DFT results

Mn5Rh (#38) by PBEsol → unit cell volume (Z = 2) 130.6 Å³
CdAuAlSe4 (#160) by PBE → volume of the conventional unit cell (hexagonal axes) 554.7 Å³, number of formula units Z 3
TiN (P-6m2) by r2SCAN → conventional cell volume (2 atoms) 19.54 Å³
In5GaAs6 (#115) by PET-MAD-S 1.6 (machine-learned potential) → unit cell volume (Z = 1) 329.5 Å³
calcium scandate (CaSc2O4) (#62) by r2SCAN → unit cell volume 328.2 Å³, number of atoms in the cell 28
aluminum (Al) (#205) by PBEsol → conventional cell volume (8 atoms) 135.0 Å³
C2Si3 (#8) by MACE-MPA-0 (machine-learned potential) → unit-cell volume (Z = 4) 241.2 Å³, volume per atom 12.06 Å³
Na3Mg2SbO6 (#12) by r²SCAN+rVV10 → cell volume V (Z = 2) 260.6 Å³